Simulation summary

crystal; symmetry; theory; distance from the holes' edge to the other spin's [eV]
Cu3Ga3P8S4Si5; I-4; a calculation of effective masses (r²SCAN on HSE06's structure, without spin-orbit coupling); 0.00